Computed values

Task: estimate the r2SCAN meta-GGA result for Mg5Rh4In (P4/mmm).
Answer: unscreened Drude plasma energy 5.71 eV, smallest eigenvalue of the unscreened plasma frequency tensor 4.48 eV, lowest plasmon energy 7.57 eV, localised surface plasmon Q factor (−ε1/ε2) for 633 nm light 0.67, percentage of solar radiation absorbed by an opaque slab 30 % and visible light transmittance of a 10 nm film 29 %